Calculated properties

| Formula | Symmetry | Functional | Average Ga nearest-neighbor distance [Å] |
|---|---|---|---|
| In3Ga3NPSb4 | Pmm2 | DFT-r2SCAN | 2.335 |